First-principles data

When orthorhombic KMnPuS$_{3}$ [Cmcm] is calculated with r²SCAN+rVV10, the mean Bader basin volume (K) is 21.5 Å³, the mean Bader basin volume (Mn) is 13.1 Å³, the mean Bader basin volume (Pu) is 20.3 Å³ and the mean Bader basin volume (S) is 32.4 Å³.

When BiGaHfO5 [C2/c] is calculated with DFT-r2SCAN, the mean Bader basin volume (Bi) is 18.5 Å³, the mean Bader basin volume (Ga) is 8.7 Å³, the mean Bader basin volume (Hf) is 9.9 Å³ and the mean Bader basin volume (O) is 14.3 Å³.

When cubic Ba$_{4}$BiTe$_{3}$ [Pm$\bar{3}$m] is calculated with r²SCAN+rVV10, the mean Bader basin volume (Ba) is 30.2 Å³, the mean Bader basin volume (Bi) is 58.2 Å³ and the mean Bader basin volume (Te) is 56.8 Å³.

We ran DFT-r2SCAN on orthorhombic Mg$_{3}$Rh$_{2}$Cu$_{3}$ [Pmmm] and found that its mean Bader basin volume (Mg) is 5.3 Å³, its mean Bader basin volume (Rh) is 23.9 Å³ and its mean Bader basin volume (Cu) is 16.1 Å³.